Calculated properties

| Compound | Symmetry | Functional | Remark | Magnetic moment [μB per formula unit] |
|---|---|---|---|---|
| hexagonal Rh2Al5 | P6_3/mmc | r²SCAN | - | 0.00 |
| rhombohedral K4Bi3SbO12 | R3 | r²SCAN | - | 0.00 |
| poitevinite (H2CuSO5) | - | PBE+D3(BJ) | doubtful; other calculations of this phase find no net moment | 1.00 |
| rhombohedral Fe2Pd2Al | R-3m | r²SCAN | another spin order may be lower | 6.21 |